First-principles data

## Ti$_{3}$WRu$_{4}$ [Pmmm]
PBEsol results
volume of the conventional unit cell (8 atoms): 114.2 Å³
volume per atom: 14.27 Å³

## NiGa$_{2}$SnO$_{6}$ [R3]
r2SCAN+U results
volume of the conventional unit cell (hexagonal axes): 311.1 Å³
number of atoms in the cell: 30